Task: estimate the r2SCAN+rVV10 with HSE06 band edges result for the Al self-interstitial in ordered In0.5Al0.5As (space group R3m) (at the chemical potential limit most favorable to the defect) (remark: further charges may be stable).
Answer: defect formation energy at mid-gap 3.08 eV

Task: estimate the DFT-r2SCAN result for CuRh2Sr2 (space group Immm).
Answer: stiffness matrix element C44 22.0 GPa, stiffness matrix element C55 21.9 GPa and stiffness matrix element C66 38.8 GPa

Q: What does r2SCAN+rVV10 give for C10H16Br3HgN (space group P-1)?
A: The formation enthalpy is -0.2 eV/atom.

Q: What does r2SCAN + SOC give for Ga2SiTe (space group I-42d)?
A: The split-off energy Δso is 0.43 eV, the SOC-induced valence-band spin splitting is 0.00 meV, the valence-band spin-splitting coefficient α is 0.05 eV Å and the spin splitting ΔCB is 0.00 meV.

Q: What does r2SCAN+U give for Li4HfVO6 (space group C2)?
A: The formation enthalpy is -2.7 eV/atom.

Q: What does DFT-PBEsol give for Ag7Cu2 (space group I4/mmm)?
A: The DOS near EF (about ±0.2 eV) is 0.265 states/eV per atom.

Q: What does r2SCAN and r2SCAN+rVV10 give for Al2GaTe3 (space group C2/m)?
A: The static relative permittivity is 9.

Task: estimate the DFT-r2SCAN result for MgY6Zn2 (space group Immm).
Answer: color coordinate L* 77, color coordinate a* 6, CIE 1976 b* coordinate 1 and chroma in the CIE L*a*b* colour space 6

Task: estimate the G₀W₀@r2SCAN result for AuHfNi (space group P-6m2).
Answer: hot-electron lifetime at 2 eV (G0W0) 5.2 fs, electron inelastic mean free path λ at 2 eV in the G0W0 approximation 2.3 nm, electron inelastic mean free path λ at 5 eV in the G0W0 approximation 0.9 nm, τh at 2 eV (G₀W₀) 2.2 fs and inelastic scattering length of holes at 2 eV in the G0W0 approximation 0.3 nm

Task: estimate the DFT-r2SCAN result for Ni12O13 (space group R-3).
Answer: average volume per atom 9 Å^3/atom

Q: What does DFT-r2SCAN give for FO4OsRb (space group C2/m)?
A: The E_coh with spin-orbit coupling is 4.53 eV/atom.

Q: What does r2SCAN+rVV10 give for C10H8Br2CdCl2N2 (space group P21/c)?
A: The Vzz(N) is -7.09 ×10²¹ V/m², the N-site field-gradient asymmetry parameter is 0.22, the absolute value of the nuclear quadrupole coupling constant of nitrogen is 3.51 MHz, the frequency of the uppermost N NQR line is 2.82 MHz, the Vzz(Cd) is -6.73 ×10²¹ V/m² and the Cd-site field-gradient asymmetry parameter is 0.15.